First-principles data

CdZn2Sn3N6 (P31m, #157) | r2SCAN+rVV10 | compression modulus 174 GPa
CaAuInAl (Amm2) | DFT (r2SCAN) | Al quadrupolar coupling constant C_Q (absolute value) 6.29 MHz | highest Al NQR frequency 1.81 MHz